Computed values

Formula; Space group; System; Functional; Adsorption energy of N by RPBE [eV]
ErIr3B; Pm-3m; (111) surface; RPBE; -0.81